Calculated properties

| compound | symmetry | functional | result |
|---|---|---|---|
| LaY2Co4Sn2 | C2/m, monoclinic | SevenNet-l3i5 (machine-learned potential) | unit cell volume 359.1 Å³; number of formula units Z 2 |
| K2MnSe3 | C2/c, monoclinic | r2SCAN+rVV10 | unit-cell volume 676.1 Å³; number of atoms in the cell 24 |
| Sc2Y | P6/mmm | GGA-PBEsol | unit cell volume (3 atoms) 77.63 Å³; volume per atom 25.88 Å³ |
| Tl2CdUBr8 | P2/m | r2SCAN+U | volume of the unit cell 449.3 Å³; number of formula units Z 1 |